Calculated properties

LaCuZnP2 (P3m1), electrons by r2SCAN + spin-orbit coupling (remark: The undoped crystal's own electrons and holes change the coefficient by 10 μV/K or more up to 10¹⁸ per cm³ at 300 K, up to 10¹⁹ at 600 K and up to 10²⁰ at 900 K, and the second set's often at heavier doping and lower temperature too. Those values hang on the gap, and on giving electrons and holes the same relaxation time. r2SCAN usually makes a gap too narrow. HSE06 gives these bands a gap of 0.48 eV) => max. power factor/τ (T = 300 K) 11 ×10¹⁰ W/(m K² s), max. power factor/τ (T = 600 K) 29 ×10¹⁰ W/(m K² s), max. power factor/τ (T = 900 K) 54 ×10¹⁰ W/(m K² s)
Ag2AsPSe4 (P1), electrons by HSE06 + spin-orbit coupling => peak thermoelectric power factor per relaxation time at room temperature for a thermopower magnitude of 100 μV/K or more 15 ×10¹⁰ W/(m K² s)
triclinic Cu2ZnSnSe3S (P1), n-type carriers by r2SCAN + spin-orbit coupling (remark: The undoped crystal's own electrons and holes change the coefficient by 10 μV/K or more up to 10¹⁸ per cm³ at 600 K and up to 10¹⁹ at 900 K, and the second set's often at heavier doping and lower temperature too. Those values hang on the gap, and on giving electrons and holes the same relaxation time. r2SCAN usually makes a gap too narrow. HSE06 gives these bands a gap of 0.86 eV) => max. power factor/τ (T = 300 K) 4.1 ×10¹⁰ W/(m K² s), max. power factor/τ (T = 600 K) 13 ×10¹⁰ W/(m K² s), max. power factor/τ (T = 900 K) 24 ×10¹⁰ W/(m K² s)
triclinic Al2Si2O5(OH)4 (P1), free holes by HSE06 + spin-orbit coupling (remark: The holes are so heavy that they may hop rather than move in bands, which the calculation assumes) => max. power factor/τ (T = 300 K) 16 ×10¹⁰ W/(m K² s), max. power factor/τ (T = 600 K) 15 ×10¹⁰ W/(m K² s), max. power factor/τ (T = 900 K) 14 ×10¹⁰ W/(m K² s)
orthorhombic Ca3VN3 (Cmcm), free holes by r2SCAN + spin-orbit coupling (remark: The undoped crystal's own electrons and holes change the coefficient by 10 μV/K or more up to 10¹⁹ per cm³ at 900 K, and the second set's often at heavier doping and lower temperature too. Those values hang on the gap, and on giving electrons and holes the same relaxation time. r2SCAN usually makes a gap too narrow. HSE06 gives these bands a gap of 1.89 eV) => max. power factor/τ (T = 300 K) 43 ×10¹⁰ W/(m K² s), max. power factor/τ (T = 600 K) 54 ×10¹⁰ W/(m K² s), max. power factor/τ (T = 900 K) 59 ×10¹⁰ W/(m K² s)
monoclinic Zn3(AsO4)2 (P2_1/c), n-type carriers by HSE06 + spin-orbit coupling => max. power factor/τ (T = 300 K) 2.5 ×10¹⁰ W/(m K² s), max. power factor/τ (T = 600 K) 7.0 ×10¹⁰ W/(m K² s), max. power factor/τ (T = 900 K) 13 ×10¹⁰ W/(m K² s)
trigonal ordered Hg0.5Cd0.5S (P3m1), free holes by HSE06 + spin-orbit coupling => peak thermoelectric power factor per relaxation time at room temperature for a thermopower magnitude of 100 μV/K or more 7.7 ×10¹⁰ W/(m K² s)
ZnRh2O4 spinel, n-type carriers by r2SCAN + spin-orbit coupling => max. power factor/τ (T = 300 K) 18 ×10¹⁰ W/(m K² s), max. power factor/τ (T = 600 K) 48 ×10¹⁰ W/(m K² s), max. power factor/τ (T = 900 K) 79 ×10¹⁰ W/(m K² s)
La2Mo2O9 (P1), holes by HSE06 + spin-orbit coupling => max. power factor/τ (T = 300 K) 9.5 ×10¹⁰ W/(m K² s), max. power factor/τ (T = 600 K) 10 ×10¹⁰ W/(m K² s), max. power factor/τ (T = 900 K) 10 ×10¹⁰ W/(m K² s)
orthorhombic Na3AlF6 (Immm), n-type carriers by HSE06 + spin-orbit coupling => max. power factor/τ (T = 300 K) 3.2 ×10¹⁰ W/(m K² s), max. power factor/τ (T = 600 K) 9.0 ×10¹⁰ W/(m K² s), max. power factor/τ (T = 900 K) 16 ×10¹⁰ W/(m K² s)
orthorhombic MgB7 (Imma), n-type carriers by r2SCAN + spin-orbit coupling => max. power factor/τ (T = 300 K) 18 ×10¹⁰ W/(m K² s), max. power factor/τ (T = 600 K) 35 ×10¹⁰ W/(m K² s), max. power factor/τ (T = 900 K) 49 ×10¹⁰ W/(m K² s)
orthorhombic Mg2OSe (Pmmn), free holes by HSE06 + spin-orbit coupling => max. power factor/τ (T = 300 K) 23 ×10¹⁰ W/(m K² s), max. power factor/τ (T = 600 K) 42 ×10¹⁰ W/(m K² s), max. power factor/τ (T = 900 K) 54 ×10¹⁰ W/(m K² s)
Cd4Al6MoO16 (I-43m), electrons by HSE06 + spin-orbit coupling => max. power factor/τ (T = 300 K) 3.0 ×10¹⁰ W/(m K² s), max. power factor/τ (T = 600 K) 8.3 ×10¹⁰ W/(m K² s), max. power factor/τ (T = 900 K) 15 ×10¹⁰ W/(m K² s)
NaNdS2 (R-3m), electrons by HSE06 => max. power factor/τ (T = 300 K) 12 ×10¹⁰ W/(m K² s), max. power factor/τ (T = 600 K) 32 ×10¹⁰ W/(m K² s), max. power factor/τ (T = 900 K) 58 ×10¹⁰ W/(m K² s)
SnC2O4 (C2/c), holes by HSE06 + spin-orbit coupling => max. power factor/τ (T = 300 K) 32 ×10¹⁰ W/(m K² s), max. power factor/τ (T = 600 K) 45 ×10¹⁰ W/(m K² s), max. power factor/τ (T = 900 K) 49 ×10¹⁰ W/(m K² s)
tetragonal ZnBeSe2 (P-4m2), free holes by HSE06 + spin-orbit coupling => max. power factor/τ (T = 300 K) 6.6 ×10¹⁰ W/(m K² s), max. power factor/τ (T = 600 K) 24 ×10¹⁰ W/(m K² s), max. power factor/τ (T = 900 K) 50 ×10¹⁰ W/(m K² s)
3R-MoS2, n-type carriers by r2SCAN + spin-orbit coupling (remark: The undoped crystal's own electrons and holes change the coefficient by 10 μV/K or more up to 10¹⁸ per cm³ at 900 K, and the second set's often at heavier doping and lower temperature too. Those values hang on the gap, and on giving electrons and holes the same relaxation time. r2SCAN usually makes a gap too narrow. HSE06 gives these bands a gap of 1.41 eV) => max. power factor/τ (T = 300 K) 32 ×10¹⁰ W/(m K² s), max. power factor/τ (T = 600 K) 74 ×10¹⁰ W/(m K² s), max. power factor/τ (T = 900 K) 110 ×10¹⁰ W/(m K² s)
Zn2GeF6 (P-31m), holes by HSE06 + spin-orbit coupling => max. power factor/τ (T = 300 K) 8.4 ×10¹⁰ W/(m K² s), max. power factor/τ (T = 600 K) 24 ×10¹⁰ W/(m K² s), max. power factor/τ (T = 900 K) 41 ×10¹⁰ W/(m K² s)
Ca2ZnSbN (P4/mmm), electrons by r2SCAN + spin-orbit coupling (remark: The undoped crystal's own electrons and holes change the coefficient by 10 μV/K or more up to 10²⁰ per cm³ at 300 K, up to 10²⁰ at 600 K and up to 10²¹ at 900 K, and the second set's often at heavier doping and lower temperature too. Those values, of which some even have their sign reversed, hang on the overlap, and on giving electrons and holes the same relaxation time. r2SCAN can close a real gap. HSE06 gives these bands no gap) => max. power factor/τ (T = 300 K) 4.8 ×10¹⁰ W/(m K² s), max. power factor/τ (T = 600 K) 12 ×10¹⁰ W/(m K² s), max. power factor/τ (T = 900 K) 16 ×10¹⁰ W/(m K² s)
tetragonal AgVF6 (P4_2/mcm), free holes by HSE06 + spin-orbit coupling (remark: The holes are so heavy that they may hop rather than move in bands, which the calculation assumes) => max. power factor/τ (T = 300 K) 12 ×10¹⁰ W/(m K² s), max. power factor/τ (T = 600 K) 12 ×10¹⁰ W/(m K² s), max. power factor/τ (T = 900 K) 10 ×10¹⁰ W/(m K² s)
rhombohedral KIn3Cr2O8(OH)6 (R-3m), free holes by r2SCAN + spin-orbit coupling => max. power factor/τ (T = 300 K) 8.2 ×10¹⁰ W/(m K² s), max. power factor/τ (T = 600 K) 12 ×10¹⁰ W/(m K² s), max. power factor/τ (T = 900 K) 14 ×10¹⁰ W/(m K² s)
orthorhombic InSiP3 (Pnma), n-type carriers by r2SCAN + spin-orbit coupling (remark: The undoped crystal's own electrons and holes change the coefficient by 10 μV/K or more up to 10¹⁸ per cm³ at 300 K, up to 10¹⁹ at 600 K and up to 10²⁰ at 900 K, and the second set's often at heavier doping and lower temperature too. Those values hang on the gap, and on giving electrons and holes the same relaxation time. r2SCAN usually makes a gap too narrow. HSE06 gives these bands a gap of 0.50 eV) => peak thermoelectric power factor per relaxation time at room temperature for a thermopower magnitude of 100 μV/K or more 8.5 ×10¹⁰ W/(m K² s)
tetragonal Ag2InAlSe4 (I-4), free holes by r2SCAN + spin-orbit coupling (remark: The undoped crystal's own electrons and holes change the coefficient by 10 μV/K or more up to 10¹⁸ per cm³ at 900 K, and the second set's often at heavier doping and lower temperature too. Those values hang on the gap, and on giving electrons and holes the same relaxation time. r2SCAN usually makes a gap too narrow. HSE06 gives these bands a gap of 1.57 eV) => peak thermoelectric power factor per relaxation time at room temperature for a thermopower magnitude of 100 μV/K or more 15 ×10¹⁰ W/(m K² s)
brownmillerite Ba2In2O5, free holes by HSE06 + spin-orbit coupling => max. power factor/τ (T = 300 K) 7.0 ×10¹⁰ W/(m K² s), max. power factor/τ (T = 600 K) 13 ×10¹⁰ W/(m K² s), max. power factor/τ (T = 900 K) 18 ×10¹⁰ W/(m K² s)
rhombohedral Sr3Nb2O8 (R-3m), n-type carriers by HSE06 + spin-orbit coupling => max. power factor/τ (T = 300 K) 2.8 ×10¹⁰ W/(m K² s), max. power factor/τ (T = 600 K) 8.0 ×10¹⁰ W/(m K² s), max. power factor/τ (T = 900 K) 15 ×10¹⁰ W/(m K² s)
NaH (Fm-3m), holes by r2SCAN + spin-orbit coupling => max. power factor/τ (T = 300 K) 55 ×10¹⁰ W/(m K² s), max. power factor/τ (T = 600 K) 110 ×10¹⁰ W/(m K² s), max. power factor/τ (T = 900 K) 130 ×10¹⁰ W/(m K² s)
α-BeH2 (Ibam), n-type carriers by r2SCAN + spin-orbit coupling => max. power factor/τ (T = 300 K) 9.4 ×10¹⁰ W/(m K² s), max. power factor/τ (T = 600 K) 31 ×10¹⁰ W/(m K² s), max. power factor/τ (T = 900 K) 59 ×10¹⁰ W/(m K² s)
triclinic Ba2ZnB6O12 (P-1), free holes by HSE06 + spin-orbit coupling => max. power factor/τ (T = 300 K) 8.0 ×10¹⁰ W/(m K² s), max. power factor/τ (T = 600 K) 8.8 ×10¹⁰ W/(m K² s), max. power factor/τ (T = 900 K) 8.1 ×10¹⁰ W/(m K² s)
tetragonal AgIn5Se8 (P-42m), free holes by HSE06 + spin-orbit coupling => max. power factor/τ (T = 300 K) 29 ×10¹⁰ W/(m K² s), max. power factor/τ (T = 600 K) 41 ×10¹⁰ W/(m K² s), max. power factor/τ (T = 900 K) 46 ×10¹⁰ W/(m K² s)
monoclinic YCu2ScTe4 (P2/m), n-type carriers by r2SCAN + spin-orbit coupling (remark: The undoped crystal's own electrons and holes change the coefficient by 10 μV/K or more up to 10¹⁸ per cm³ at 300 K, up to 10¹⁹ at 600 K and up to 10²⁰ at 900 K, and the second set's often at heavier doping and lower temperature too. Those values, of which some even have their sign reversed, hang on the gap, and on giving electrons and holes the same relaxation time. r2SCAN usually makes a gap too narrow. HSE06 gives these bands a gap of 0.49 eV) => max. power factor/τ (T = 300 K) 12 ×10¹⁰ W/(m K² s), max. power factor/τ (T = 600 K) 32 ×10¹⁰ W/(m K² s), max. power factor/τ (T = 900 K) 48 ×10¹⁰ W/(m K² s)
monoclinic Ba2BiSbO6 (C2/m), n-type carriers by r2SCAN + spin-orbit coupling => peak thermoelectric power factor per relaxation time at room temperature for a thermopower magnitude of 100 μV/K or more 9.0 ×10¹⁰ W/(m K² s)
chalcopyrite CuAlS2, free holes by r2SCAN + spin-orbit coupling => max. power factor/τ (T = 300 K) 12 ×10¹⁰ W/(m K² s), max. power factor/τ (T = 600 K) 34 ×10¹⁰ W/(m K² s), max. power factor/τ (T = 900 K) 46 ×10¹⁰ W/(m K² s)